When La3Rh7Au2 (R-3m, rhombohedral) is calculated with r²SCAN, the colour CIELAB (L*) is 81, the colour CIELAB (a*) is 1, the colour CIELAB (b*) is 4 and the colour CIELAB (C*) is 4.
When Fe5Ir (Cmmm, orthorhombic) is calculated with r²SCAN, the colour CIELAB (L*) is 79, the colour CIELAB (a*) is 1, the colour CIELAB (b*) is 3 and the colour CIELAB (C*) is 4.
When La4AuAl12 (Im-3m, cubic) is calculated with r²SCAN, the colour CIELAB (L*) is 84, the colour CIELAB (a*) is -3, the colour CIELAB (b*) is 1 and the colour CIELAB (C*) is 3.
When ZrRh4Zn2Ga (P4/mmm) is calculated with r²SCAN, the colour CIELAB (L*) is 77, the colour CIELAB (a*) is -3, the colour CIELAB (b*) is 0.00 and the colour CIELAB (C*) is 3.
When AuSbSe (Cm, monoclinic) is calculated with r2SCAN+rVV10, the colour CIELAB (L*) is 81, the colour CIELAB (a*) is -1, the colour CIELAB (b*) is 2 and the colour CIELAB (C*) is 2.
When Y2IrSi (P21/m, monoclinic) is calculated with r²SCAN, the colour CIELAB (L*) is 73, the colour CIELAB (a*) is 4, the colour CIELAB (b*) is 7 and the colour CIELAB (C*) is 8.
We ran r²SCAN on Co2Al2Ge (P-3m1, trigonal) and found that its colour CIELAB (L*) is 70, its colour CIELAB (a*) is 3, its colour CIELAB (b*) is 7 and its colour CIELAB (C*) is 8.
We ran r²SCAN on Pd8Cu2Te (C2/m, monoclinic) and found that its colour CIELAB (L*) is 83, its colour CIELAB (a*) is 0.00, its colour CIELAB (b*) is 4 and its colour CIELAB (C*) is 4.
When InTa5S8 (C2/m, monoclinic) is calculated with r²SCAN, the colour CIELAB (L*) is 67, the colour CIELAB (a*) is 2, the colour CIELAB (b*) is 1 and the colour CIELAB (C*) is 2.
When Mg2InBi2 (P21/m, monoclinic) is calculated with r2SCAN+rVV10, the colour CIELAB (L*) is 80, the colour CIELAB (a*) is 0.00, the colour CIELAB (b*) is -3 and the colour CIELAB (C*) is 3.
When Y3Ir2Sn3 (Cmcm, orthorhombic) is calculated with r²SCAN, the colour CIELAB (L*) is 71, the colour CIELAB (a*) is -1, the colour CIELAB (b*) is -4 and the colour CIELAB (C*) is 4.
When NiRuIr (Imm2, orthorhombic) is calculated with r²SCAN, the colour CIELAB (L*) is 90, the colour CIELAB (a*) is 0.00, the colour CIELAB (b*) is 1 and the colour CIELAB (C*) is 1.
When Zr3Ir2CuZn2Al (Amm2, orthorhombic) is calculated with r²SCAN, the colour CIELAB (L*) is 80, the colour CIELAB (a*) is -3, the colour CIELAB (b*) is 2 and the colour CIELAB (C*) is 4.
When Ca3Pd2Sb4 (C2/m, monoclinic) is calculated with r2SCAN+rVV10, the colour CIELAB (L*) is 73, the colour CIELAB (a*) is 5, the colour CIELAB (b*) is 1 and the colour CIELAB (C*) is 5.
We ran r²SCAN on MgHf2Pt2 (P4/mbm, tetragonal) and found that its colour CIELAB (L*) is 77, its colour CIELAB (a*) is 0.00, its colour CIELAB (b*) is 5 and its colour CIELAB (C*) is 5.
When Y2RhPt3Si4 (P-4m2, tetragonal) is calculated with r²SCAN, the colour CIELAB (L*) is 72, the colour CIELAB (a*) is 2, the colour CIELAB (b*) is 3 and the colour CIELAB (C*) is 3.
When La2Rh4PtGe3 (P-4m2, tetragonal) is calculated with r²SCAN, the colour CIELAB (L*) is 77, the colour CIELAB (a*) is 1, the colour CIELAB (b*) is 6 and the colour CIELAB (C*) is 6.
We ran r²SCAN on Nb12PdIn3 (Pmmm) and found that its colour CIELAB (L*) is 83, its colour CIELAB (a*) is 2, its colour CIELAB (b*) is 3 and its colour CIELAB (C*) is 4.
We ran r²SCAN on Ca2Rh3As2 (C2/m, monoclinic) and found that its colour CIELAB (L*) is 73, its colour CIELAB (a*) is 1, its colour CIELAB (b*) is 1 and its colour CIELAB (C*) is 1.
When MgCuAl3 (P21/m) is calculated with r²SCAN, the colour CIELAB (L*) is 91, the colour CIELAB (a*) is 0.00, the colour CIELAB (b*) is -1 and the colour CIELAB (C*) is 2.
We ran r²SCAN on Nb6NiAl2 (P-62m) and found that its colour CIELAB (L*) is 80, its colour CIELAB (a*) is 2, its colour CIELAB (b*) is 3 and its colour CIELAB (C*) is 3.
We ran r²SCAN on ordered LaGa1.5Al0.5 (Fmmm, orthorhombic) and found that its colour CIELAB (L*) is 73, its colour CIELAB (a*) is 1, its colour CIELAB (b*) is -4 and its colour CIELAB (C*) is 4.
We ran r²SCAN on Nb3Cu4Si4 (Immm, orthorhombic) and found that its colour CIELAB (L*) is 76, its colour CIELAB (a*) is 0.00, its colour CIELAB (b*) is 0.00 and its colour CIELAB (C*) is 1.
When Y4GaTeSe2 (P2/m) is calculated with r2SCAN+rVV10, the colour CIELAB (L*) is 64, the colour CIELAB (a*) is 2, the colour CIELAB (b*) is 7 and the colour CIELAB (C*) is 7.